Computed values

| formula | space group | system | theory | result |
|---|---|---|---|---|
| La₂In₂TeSe₃ | Pm, No. 6 | - | PET-OMAD-S (machine-learned potential) | lowest optical phonon at the zone centre (negative if imaginary) 39.97 cm⁻¹ |
| Ti3S2Se4 | P3m1 | -1% biaxial strain in the (0001) plane | rVV10 | lowest optical phonon at the zone centre (negative if imaginary) 24.88 cm⁻¹ |
| Ca₂YS₃ | P3̄m1, No. 164 | +3% uniaxial strain along [0001], other dimensions held | PET-OMat-S (machine-learned potential) | lowest optical phonon at the zone centre (negative if imaginary) 106.4 cm⁻¹ |
| CsMgSbBr6 | P312 | - | BEEF-vdW | lowest optical phonon at the zone centre (negative if imaginary) 24.76 cm⁻¹ |
| MgIr₂Sn₂ | P3̄m1, No. 164 | +1.5% biaxial strain in the (11-20) plane, other dimensions held | HSE06 | lowest optical phonon at the zone centre (negative if imaginary) 75.13 cm⁻¹ |
| LiC2N2Br | C2/m | - | PET-MAD-S 1.6 (machine-learned potential) | lowest optical phonon at the zone centre (negative if imaginary) -190.0 cm⁻¹ |
| CdBi2HfO6 | R3 | - | SevenNet-0 (machine-learned potential) | lowest optical phonon at the zone centre (negative if imaginary) 73.75 cm⁻¹ |
| Ni₃In₂Ge | P6/mmm, No. 191 | on the lattice of Ni3In2Sn | PBEsol | lowest optical phonon at the zone centre (negative if imaginary) -82.40 cm⁻¹ |
| MgPb₃SnSe₅ | R3m, No. 160 | - | PBEsol | lowest optical phonon at the zone centre (negative if imaginary) 34.77 cm⁻¹ |
| CaMg₂S₃ | P3̄m1, No. 164 | - | MACE-MPA-0+D3(BJ) (machine-learned potential) | lowest optical phonon at the zone centre (negative if imaginary) 129.8 cm⁻¹ |
| La₃GeTe₂ | P3̄m1, No. 164 | - | PBEsol | lowest optical phonon at the zone centre (negative if imaginary) 70.21 cm⁻¹; resistivity from phonons at 300 K (in the basal plane) 32.94 μΩ cm; resistivity from phonons at 300 K (along c) 30.72 μΩ cm; electron-phonon coupling constant λ 0.255; electrons' mean free path at 300 K 8.586 nm |
| Mg₂Zn₃S₃Te₂ | R3m, No. 160 | +1% uniaxial strain along [1-100] | HSE06 | lowest optical phonon at the zone centre (negative if imaginary) 29.87 cm⁻¹ |
| Bi₄SSeTe₄ | Pm, No. 6 | - | rVV10 | lowest optical phonon at the zone centre (negative if imaginary) 33.89 cm⁻¹ |
| Co₂WAl₃ | P4̄m2, No. 115 | - | MACE-MPA-0 (machine-learned potential) | lowest optical phonon at the zone centre (negative if imaginary) 139.4 cm⁻¹ |
| CdBe₃S₃Se | Pmm2, No. 25 | -1.5% uniaxial strain along [100] | MACE-MPA-0 (machine-learned potential) | lowest optical phonon at the zone centre (negative if imaginary) 67.58 cm⁻¹ |
| Sn3S5Se | P31m | +1.5% biaxial strain in the (0001) plane | PET-OMAD-S+D3(BJ) (machine-learned potential) | lowest optical phonon at the zone centre (negative if imaginary) 64.32 cm⁻¹ |
| RbBiSe₂ | R3̄m, No. 166 | - | SevenNet-l3i5 (machine-learned potential) | lowest optical phonon at the zone centre (negative if imaginary) 44.56 cm⁻¹ |
| Hf₂SiO | P6₃/mmc, No. 194 | - | r²SCAN | lowest optical phonon at the zone centre (negative if imaginary) 60.61 cm⁻¹ |
| Sr₂RuGa | R3m, No. 160 | +1.5% biaxial strain in the (0001) plane, other dimensions held | r²SCAN | lowest optical phonon at the zone centre (negative if imaginary) 70.88 cm⁻¹ |
| W₃Ta₈Mo | Immm, No. 71 | at 8 GPa | PBEsol | lowest optical phonon at the zone centre (negative if imaginary) 108.3 cm⁻¹ |
| Pd₃Se₂ | R32, No. 155 | - | SevenNet-l3i5 (machine-learned potential) | lowest optical phonon at the zone centre (negative if imaginary) 80.65 cm⁻¹ |
| LaZnGa₃ | I4̄m2, No. 119 | - | MACE-MPA-0 (machine-learned potential) | lowest optical phonon at the zone centre (negative if imaginary) 22.95 cm⁻¹ |
| epsilon-Co₃N | - | - | MACE-MPA-0 (machine-learned potential) | lowest optical phonon at the zone centre (negative if imaginary) 108.4 cm⁻¹ |
| IrAgCu3 | Cm | - | PET-OMAD-S (machine-learned potential) | lowest optical phonon at the zone centre (negative if imaginary) 52.53 cm⁻¹ |